Calculations on ordered Mg0.75Cd0.25F2 (space group Immm) with r2SCAN yield a cell volume V of 286.9 Å³ and a number of atoms in the cell of 24. Calculations on YAlO3 perovskite with PBE yield a cell volume V of 208.8 Å³ and a number of atoms in the cell of 20. Calculations on Ca3Hg3Sb4 (calcium mercury antimonide) (space group I-43d) with r2SCAN yield a cell volume V of 1102 Å³ and a number of formula units Z of 4. Calculations on Ge3Bi2Se3Te3 (space group R3m) with rev-vdW-DF2 yield a cell volume V (hexagonal axes, 33 atoms) of 935.6 Å³ and a volume per atom of 28.35 Å³. With PBEsol, we obtain for intermetallic TiNb (space group Cmmm) a cell volume V (4 atoms) of 68.17 Å³. Calculations on NbMoCo5Al (space group Amm2) with HISS (remark: doubtful: the cell isn't fully relaxed) yield a cell volume V (Z = 2) of 186.2 Å³. Calculations on intermetallic Hf3Co2Cu2Sn4 (space group C2/m) with PBE yield a cell volume V of 401.3 Å³ and a number of formula units Z of 2. Calculations on Hf2TiWNi2Si6 (space group Cm) with r2SCAN yield a cell volume V of 354.5 Å³ and a number of atoms in the cell of 24. Calculations on Hf3SiO4 (space group Imm2) with PBE yield a cell volume V (Z = 2) of 205.5 Å³. Calculations on intermetallic Ba2NiRhSn4 (space group Amm2) with r2SCAN yield a cell volume V of 422.9 Å³, a number of atoms in the cell of 16 and a volume per atom of 26.43 Å³. Calculations on Fe7Co (space group Fm-3m) with SevenNet-l3i5 (machine-learned potential) yield a cell volume V of 371.2 Å³ and a number of formula units Z of 4. With r2SCAN, we obtain for intermetallic Y5Ga3 (space group I4/mcm) a cell volume V (32 atoms) of 828.5 Å³. With PBEsol, we obtain for intermetallic NiInSn (space group R3m) a cell volume V (hexagonal axes, 9 atoms) of 176.8 Å³. Calculations on La4B2O4N (space group Cm) with SevenNet-l3i5 (machine-learned potential) yield a cell volume V (22 atoms) of 320.2 Å³ and a volume per atom of 14.56 Å³. With GFN1-xTB (tight binding), we obtain for AgCl (space group F-43m) a cell volume V (Z = 4) of 221.5 Å³ and a volume per atom of 27.68 Å³. Calculations on intermetallic Hf2FeMg (space group P4/mmm) with PBEsol yield a cell volume V of 74.18 Å³ and a number of formula units Z of 1.